According to GGA-PBEsol, GeSb2Se2Te2 (Imm2) has a unit-cell volume (Z = 2) of 411.5 Å³. At the GGA-PBE level, Al3GaN4 (P3m1) shows a unit cell volume of 87.31 Å³, a number of formula units Z of 1 and a volume per atom of 10.91 Å³. According to r2SCAN+rVV10, In2Sn2S5 (C2/m) has a unit-cell volume of 430.4 Å³ and a number of formula units Z of 2. At the GGA-PBEsol level, ordered Sn0.2Ge0.4Si0.4 (Cm) shows a unit-cell volume of 474.6 Å³ and a number of atoms in the cell of 20. According to PET-OMat-S (machine-learned potential), AgY2Se (Cmcm) has a unit cell volume of 395.3 Å³, a number of formula units Z of 4 and a volume per atom of 24.71 Å³. At the r2SCAN+D3(BJ) level, TaHf2Se6 (R-3) shows a cell volume V (hexagonal axes, 27 atoms) of 644.3 Å³ and a volume per atom of 23.86 Å³. At the r²SCAN level, Au4Ta (C2/m) shows a unit cell volume of 173.0 Å³ and a number of formula units Z of 2. According to HSE, Cd3Hg3SSe5 (P3m1) has a volume of the unit cell of 344.1 Å³ and a number of formula units Z of 1. According to r²SCAN, InZnNaTe3 (P2_1) has a volume of the conventional unit cell (12 atoms) of 419.9 Å³. According to GGA-PBE, cubic SnSrO3 (Pm-3m) has a unit cell volume of 68.98 Å³ and a number of formula units Z of 1. At the r²SCAN level, Mg3Na2Br8 (R-3m) shows a unit cell volume (hexagonal axes, 39 atoms) of 1101 Å³ and a volume per atom of 28.23 Å³. At the EAM (force field) level, AlPtCo2 (Pmmm) shows a unit cell volume of 52.66 Å³ and a number of atoms in the cell of 4.